Simulation summary

K1 Po2 Rb3 (P-4m2)
functional: r2SCAN+rVV10
E_f: -1.1 eV per atom

Ag1 Au1 Se4 Si1 Zn1 (I-4)
functional: MS2
remark: doubtful: it includes the strain energy of another functional's geometry
E_f: -0.2 eV per atom